According to DFT-r2SCAN, Ca₂TiO₃ (space group Immm, #71) has a cell volume of 159.2 Å³ and a number of formula units Z of 2. According to DFT-r2SCAN, TiMoPtNi (space group Pmmm, #47) has a cell volume (Z = 1) of 56.14 Å³. At the DFT-r2SCAN level, Ru2CO (space group R3m) shows a cell volume (hexagonal axes) of 127.4 Å³ and a number of atoms in the cell of 12. According to r2SCAN+rVV10, Na2PbInCl5 (space group Cmc21) has a cell volume of 1027 Å³, a number of atoms in the cell of 36 and a volume per atom of 28.53 Å³. According to DFT-HSE06, CaPdCuZn (space group R3m, #160) has a cell volume (hexagonal axes) of 240.8 Å³ and a number of formula units Z of 3. According to SevenNet-0 (machine-learned potential), CaLaSeS (space group P4mm) has a cell volume of 209.4 Å³, a number of formula units Z of 2 and a volume per atom of 26.17 Å³. According to r2SCAN+D3(BJ)-ATM, Ti2CuAl3 (space group Pm) has a cell volume of 90.87 Å³, a number of atoms in the cell of 6 and a volume per atom of 15.14 Å³. At the DFT-HSE06 level, indium(II) selenide (space group Pnnm, #58) shows a cell volume of 225.2 Å³ and a number of formula units Z of 4.